Simulation summary

[HSE06] Hg2Zn3Se4Te (space group R3m), +1% biaxial strain in the (0001) plane, other dimensions held: calculated lowest direct bandgap = 0.641 eV, E(ε) − E(0) = 2.001 meV per atom, average in-plane stress (σ_xx + σ_yy)/2 (tensile > 0) = 1.171 GPa
[LDA] C14H10N4O4 (space group P-1), at 1 GPa: calculated lowest direct bandgap = 2.292 eV
[PBEsol] barium diselenide (space group I4/mcm): calculated lowest direct bandgap = 1.314 eV
[r2SCAN] Pb3HgSSe3 (space group Cm): calculated lowest direct bandgap = 0.855 eV
[GW (G0W0 from PBEsol)] cubic boron arsenide, [001] axis strained by +2%, remaining dimensions unchanged: calculated lowest direct bandgap = 3.973 eV [experimental value: unstrained BAs (F-43m): smallest direct gap = 4.12 eV (298 K, ellipsometry)]
[DD-PBE0] C6H10Br2HgN2S4 (space group P-1), at a pressure of 3 GPa: calculated lowest direct bandgap = 4.719 eV
[HSE06+D3] C18H15NO2 (space group P2_1), at a pressure of 1.5 GPa: calculated lowest direct bandgap = 4.358 eV, directionally averaged hole effective mass (harmonic mean) = 3.006 m_e
[PBEsol] lead metaantimonate (space group C2/m), same cell size and shape as PbV2O6 (remark: doubtful): calculated lowest direct bandgap = 0.860 eV
[HSE06+D3(BJ)] ZrSO (space group Pnma): calculated lowest direct bandgap = 3.154 eV, directionally averaged hole effective mass (harmonic mean) = 0.740 m_e
[DD-r²SCANH] SiAsS (space group P-1), +1.2% uniaxial strain along [100]: calculated lowest direct bandgap = 2.983 eV
[HSE06] ZrSeTe (space group I2_12_12_1): calculated lowest direct bandgap = 2.115 eV, median energy of optical transitions = 4.676 eV
[HSE06] Al2SSe2 (space group Cc), same cell size and shape as Ga2SSe2: calculated lowest direct bandgap = 3.689 eV